Simulation summary

Task: estimate the PBEsol result for NaMo6Se8 (R-3).
Answer: volume of the conventional unit cell (hexagonal axes) 909.9 Å³ and number of atoms in the cell 45

Task: estimate the r²SCAN result for SrNiGeH (P4/nmm, no. 129).
Answer: cell volume V (Z = 2) 140.6 Å³ and volume per atom 17.58 Å³

Q: What does r²SCAN give for Al7GeW12O48 (P1)?
A: The unit cell volume is 2097 Å³, the number of formula units Z is 2 and the volume per atom is 15.42 Å³.

Q: What does r²SCAN give for CrW (Pm-3m) (remark: doubtful)?
A: The unit cell volume (Z = 1) is 27.00 Å³.

Task: estimate the r2SCAN+rVV10 result for ZrIr2In (Fm-3m, no. 225).
Answer: unit cell volume 275.0 Å³, number of atoms in the cell 16 and volume per atom 17.19 Å³

Task: estimate the r2SCAN+rVV10 result for La2CuInSe5 (Cmc21).
Answer: cell volume 865.1 Å³ and number of formula units Z 4

Task: estimate the r²SCAN result for Si3GeSn2 (P3m1).
Answer: unit cell volume 300.3 Å³ and number of atoms in the cell 12

Task: estimate the LDA result for Ag (silver) (Fm-3m, no. 225).
Answer: volume of the unit cell (4 atoms) 64.08 Å³